Calculated properties

crystal, space group, functional, antiferromagnetic ordering temperature [K], mean-field critical temperature [K], asymptotic Curie temperature [K], energy span of the magnon dispersion [meV], spin-wave velocity along the fastest direction [km/s]
CuAcLaO₄, I4mm, r2SCAN, 244, 454, -214, 485, 160